BeBiF₆K (P2₁/m) was studied in r2SCAN, where its main component Vzz of the EFG tensor at K equals 0.68 ×10²¹ V/m², its EFG asymmetry parameter η at the K site equals 0.89, its K quadrupolar coupling magnitude equals 0.992 MHz, its highest K NQR frequency equals 0.558 MHz, its main component Vzz of the EFG tensor at Bi equals 7.13 ×10²¹ V/m² and its EFG asymmetry parameter η at the Bi site equals 0.95.

CdSTe₄Zn₄ (Imm2) was studied in r2SCAN+rVV10, where its heat capacity per unit mass at constant volume and 298 K equals 0.260 J g⁻¹ K⁻¹.

An aluminum atom occupying a zinc lattice site in N₃TaZn₂ (Cmc2₁) was studied in r2SCAN with HSE06 band edges, where its number of unpaired electrons (q = +1) equals 0.00, its number of unpaired electrons (q = 0) equals 1 and its number of unpaired electrons (q = -1) equals 0.00.

CMn₂NiZn (P4/mmm) (spins 120° spiral) was studied in AM05, where its maximum site-projected spin moment equals 1.689 Bohr magnetons.

Within r2SCAN+rVV10, AsInS₃ (Cmc2₁) is found to have an electron effective mass m* (in-plane) of 0.32 m₀, a m*_DOS (electrons) of 0.77 m₀, a CB effective density of states at 300 K of 1.7e+19 per cm³, an energy separation between the two lowest conduction bands of 0.24 eV, a hole effective mass of 0.73 m₀ and an in-plane hole effective mass m*h,∥ of 0.50 m₀.

CdPb₂Se₄Zn (Pm) was studied in rMS-RPBEl, where its electron effective mass equals 0.54 m₀.

A pair made of an oxygen vacancy and an aluminum atom occupying a silicon lattice site in O₄SiZr (I4₁/amd) was studied in HSE06, where its total magnetization for charge state q = +2 equals 1 Bohr magnetons, its total magnetization for charge state q = +1 equals 0 Bohr magnetons, its total magnetization for charge state q = 0 equals 1 Bohr magnetons, its total magnetization for charge state q = -1 equals 0 Bohr magnetons and its total magnetization for charge state q = -2 equals 1 Bohr magnetons.

Ba₂DyNbO₆ (Fm3̄m) was studied in r2SCAN, where its highest O NQR frequency equals 0.236 MHz.